Calculated properties

r2SCAN+rVV10 run on Sn3PSe2 (I4/mmm) finished: bare intraband plasma frequency ħω_p = 4.12 eV, lowest unscreened intraband plasma energy over electric-field directions = 2.35 eV, lowest plasmon energy = 15.89 eV, total solar absorptance of an opaque surface = 39 %, daylight transmittance of a 10 nm film = 10 %, width of the hyperbolic frequency range = 0.00 eV
r2SCAN meta-GGA run on SrRhCuIn (R3m) finished: bare intraband plasma frequency ħω_p = 5.12 eV, lowest unscreened intraband plasma energy over electric-field directions = 2.93 eV, lowest plasmon energy = 11.07 eV, LSPR quality factor −ε′/ε″ (λ = 633 nm) = 0.43, total solar absorptance of an opaque surface = 40 %, daylight transmittance of a 10 nm film = 43 %
r2SCAN meta-GGA run on Ni2BeSi2 (P-3m1) finished: bare intraband plasma frequency ħω_p = 5.31 eV, lowest unscreened intraband plasma energy over electric-field directions = 5.23 eV, lowest plasmon energy = 20.29 eV, total solar absorptance of an opaque surface = 50 %, daylight transmittance of a 10 nm film = 34 %, width of the hyperbolic frequency range = 0.00 eV
r2SCAN meta-GGA run on YCu3Si2 (C2/m) finished: bare intraband plasma frequency ħω_p = 4.17 eV, lowest unscreened intraband plasma energy over electric-field directions = 3.50 eV, lowest plasmon energy = 16.14 eV, LSPR quality factor −ε′/ε″ (λ = 633 nm) = 0.02, total solar absorptance of an opaque surface = 43 %, daylight transmittance of a 10 nm film = 35 %
r2SCAN meta-GGA run on Sc2ZnIn (P4/mmm) finished: bare intraband plasma frequency ħω_p = 3.54 eV, lowest unscreened intraband plasma energy over electric-field directions = 3.47 eV, lowest plasmon energy = 12.86 eV, LSPR quality factor −ε′/ε″ (λ = 633 nm) = 0.00, total solar absorptance of an opaque surface = 47 %, daylight transmittance of a 10 nm film = 24 %
r2SCAN+rVV10 run on InTi3Se6 (P-3m1) finished: bare intraband plasma frequency ħω_p = 2.51 eV, lowest unscreened intraband plasma energy over electric-field directions = 0.62 eV, lowest plasmon energy = 7.00 eV, total solar absorptance of an opaque surface = 58 %, daylight transmittance of a 10 nm film = 48 %, width of the hyperbolic frequency range = 0.00 eV
r2SCAN meta-GGA run on Pt2Te (C2/m) finished: bare intraband plasma frequency ħω_p = 6.00 eV, lowest unscreened intraband plasma energy over electric-field directions = 5.14 eV, lowest plasmon energy = 11.37 eV, LSPR quality factor −ε′/ε″ (λ = 633 nm) = 0.38, total solar absorptance of an opaque surface = 32 %, daylight transmittance of a 10 nm film = 21 %
r2SCAN meta-GGA run on HfZr2NiRh2Al3 (Amm2) finished: bare intraband plasma frequency ħω_p = 3.41 eV, lowest unscreened intraband plasma energy over electric-field directions = 1.91 eV, lowest plasmon energy = 16.72 eV, total solar absorptance of an opaque surface = 42 %, daylight transmittance of a 10 nm film = 16 %, width of the hyperbolic frequency range = 0.00 eV
r2SCAN meta-GGA run on ScMg4Zn5 (P4/mmm) finished: bare intraband plasma frequency ħω_p = 6.05 eV, lowest unscreened intraband plasma energy over electric-field directions = 5.52 eV, lowest plasmon energy = 12.47 eV, LSPR quality factor −ε′/ε″ (λ = 633 nm) = 1.0, total solar absorptance of an opaque surface = 22 %, daylight transmittance of a 10 nm film = 21 %
r2SCAN meta-GGA run on La3IrPt2 (C2/m) finished: bare intraband plasma frequency ħω_p = 4.29 eV, lowest unscreened intraband plasma energy over electric-field directions = 3.45 eV, lowest plasmon energy = 10.37 eV, total solar absorptance of an opaque surface = 50 %, daylight transmittance of a 10 nm film = 42 %, width of the hyperbolic frequency range = 0.00 eV
r2SCAN meta-GGA run on Ti3NbNi12 (P4/mmm) finished: bare intraband plasma frequency ħω_p = 2.61 eV, lowest unscreened intraband plasma energy over electric-field directions = 1.99 eV, lowest plasmon energy = 13.38 eV, total solar absorptance of an opaque surface = 37 %, daylight transmittance of a 10 nm film = 9 %, width of the hyperbolic frequency range = 0.00 eV
r2SCAN+rVV10 run on Pt3Se4 (R-3m) finished: bare intraband plasma frequency ħω_p = 3.91 eV, lowest unscreened intraband plasma energy over electric-field directions = 2.52 eV, LSPR quality factor −ε′/ε″ (λ = 633 nm) = 0.07, total solar absorptance of an opaque surface = 41 %, daylight transmittance of a 10 nm film = 19 %, interband ε_2 averaged over 800–2500 nm = 31
r2SCAN meta-GGA run on PdPt4Ag (P4/mmm) finished: bare intraband plasma frequency ħω_p = 5.81 eV, lowest unscreened intraband plasma energy over electric-field directions = 4.35 eV, LSPR quality factor −ε′/ε″ (λ = 633 nm) = 0.99, total solar absorptance of an opaque surface = 23 %, daylight transmittance of a 10 nm film = 21 %, width of the hyperbolic frequency range = 0.00 eV
r2SCAN meta-GGA run on MgZr2In (I4/mmm) finished: bare intraband plasma frequency ħω_p = 3.25 eV, lowest plasmon energy = 14.17 eV, total solar absorptance of an opaque surface = 45 %, daylight transmittance of a 10 nm film = 27 %, interband ε_2 averaged over 800–2500 nm = 33
r2SCAN meta-GGA run on YScGa (P-62m) finished: bare intraband plasma frequency ħω_p = 2.17 eV, lowest unscreened intraband plasma energy over electric-field directions = 1.77 eV, lowest plasmon energy = 13.54 eV, LSPR quality factor −ε′/ε″ (λ = 633 nm) = 0.08, total solar absorptance of an opaque surface = 49 %, daylight transmittance of a 10 nm film = 32 %
r2SCAN+rVV10 run on CaSb2 (calcium diantimonide) (P2_1/m) finished: bare intraband plasma frequency ħω_p = 2.40 eV, lowest unscreened intraband plasma energy over electric-field directions = 1.36 eV, lowest plasmon energy = 14.44 eV, total solar absorptance of an opaque surface = 46 %, daylight transmittance of a 10 nm film = 20 %, width of the hyperbolic frequency range = 0.02 eV
r2SCAN meta-GGA run on AuSc3N2 (P63/mmc) finished: bare intraband plasma frequency ħω_p = 3.23 eV, lowest unscreened intraband plasma energy over electric-field directions = 2.25 eV, lowest plasmon energy = 12.50 eV, LSPR quality factor −ε′/ε″ (λ = 633 nm) = 0.24, total solar absorptance of an opaque surface = 52 %, daylight transmittance of a 10 nm film = 54 %
r2SCAN meta-GGA run on TiCuSi (Pnma) finished: bare intraband plasma frequency ħω_p = 2.67 eV, lowest unscreened intraband plasma energy over electric-field directions = 2.32 eV, lowest plasmon energy = 18.77 eV, total solar absorptance of an opaque surface = 47 %, daylight transmittance of a 10 nm film = 26 %, width of the hyperbolic frequency range = 0.00 eV
r2SCAN meta-GGA run on Ti2NiAl (I4/mmm) finished: bare intraband plasma frequency ħω_p = 2.78 eV, lowest unscreened intraband plasma energy over electric-field directions = 1.98 eV, lowest plasmon energy = 16.71 eV, total solar absorptance of an opaque surface = 44 %, daylight transmittance of a 10 nm film = 23 %, width of the hyperbolic frequency range = 0.00 eV
r2SCAN meta-GGA run on Zr5CoPt2 (Pbam) finished: bare intraband plasma frequency ħω_p = 2.64 eV, lowest unscreened intraband plasma energy over electric-field directions = 2.03 eV, lowest plasmon energy = 14.88 eV, LSPR quality factor −ε′/ε″ (λ = 633 nm) = 0.07, total solar absorptance of an opaque surface = 39 %, daylight transmittance of a 10 nm film = 23 %
r2SCAN meta-GGA run on Ca2MgGa7 (P-4m2) finished: bare intraband plasma frequency ħω_p = 4.59 eV, lowest unscreened intraband plasma energy over electric-field directions = 2.31 eV, lowest plasmon energy = 13.27 eV, total solar absorptance of an opaque surface = 40 %, daylight transmittance of a 10 nm film = 13 %, width of the hyperbolic frequency range = 0.00 eV
r2SCAN meta-GGA run on Hf2Ni4GaAl (P-3m1) finished: bare intraband plasma frequency ħω_p = 4.49 eV, lowest unscreened intraband plasma energy over electric-field directions = 3.46 eV, lowest plasmon energy = 15.59 eV, total solar absorptance of an opaque surface = 48 %, daylight transmittance of a 10 nm film = 33 %, width of the hyperbolic frequency range = 0.00 eV
r2SCAN meta-GGA run on Ag6Zn6Bi (Immm) finished: bare intraband plasma frequency ħω_p = 4.50 eV, lowest unscreened intraband plasma energy over electric-field directions = 3.93 eV, lowest plasmon energy = 9.99 eV, LSPR quality factor −ε′/ε″ (λ = 633 nm) = 0.48, total solar absorptance of an opaque surface = 30 %, daylight transmittance of a 10 nm film = 12 %
r2SCAN meta-GGA run on Sr2CuGe3 (Fmmm) finished: bare intraband plasma frequency ħω_p = 1.74 eV, lowest unscreened intraband plasma energy over electric-field directions = 1.36 eV, lowest plasmon energy = 12.99 eV, total solar absorptance of an opaque surface = 57 %, daylight transmittance of a 10 nm film = 26 %, width of the hyperbolic frequency range = 0.00 eV